Compound & Space group & Case & Method & Result \\
\hline
Ba$_{4}$MgSi$_{2}$N$_{6}$ & Fddd & - & r²SCAN & mean Bader charge on barium atoms 1.41 e; mean Bader charge on magnesium atoms 1.66 e; mean Bader charge on silicon atoms 3.07 e; mean Bader charge on nitrogen atoms -2.24 e \\
monoclinic UFeGe & - & - & r²SCAN & crystal density 11.28 g/cm3; E$_{hull}$ (compound itself excluded from the hull) -38 meV per atom; cohesive energy 4.98 eV/atom; density of states at the Fermi level 0.57 per eV per atom \\
Sr-Pd-Sn compound Sr$_{4}$Pd$_{3}$Sn & Pmm2 & - & r²SCAN & perceptual lightness L* 73; CIE a* -1; CIE 1976 b* coordinate 3; CIELAB chroma 3 \\
Y$_{6}$CoBiSb (yttrium cobalt bismuth antimonide) & P-6 & - & r²SCAN & V/N 27.4 Å³/atom \\
PbGa2UCl8 & P2/m & - & r2SCAN+rVV10 & depth of the opposite-spin VBM below the overall VBM 0.40 eV; spin splitting between the conduction band edges 0.80 eV \\
Cu$_{2}$AlBSe$_{4}$ & I-4 & Be substituting for B (Be$_{B}$) & r2SCAN with HSE06 band edges & (−/0) charge transition level above the VBM 0.10 eV; (−/0) charge transition level below the CBM 2.54 eV \\
Ga2TeS2 & Cc & Te on Ga's site, site 4a at 0 0.07 0 & r2SCAN+rVV10 with HSE06 band edges & (3−/2−) charge transition level above the VBM 2.36 eV; (3−/2−) charge transition level below the CBM 0.17 eV \\
CrP$_{2}$O$_{7}$ & C2 & - & r2SCAN+U & nearest-neighbour bond length d(P–O) 1.51 Å; nearest-neighbour bond length d(Cr–O) 1.88 Å \\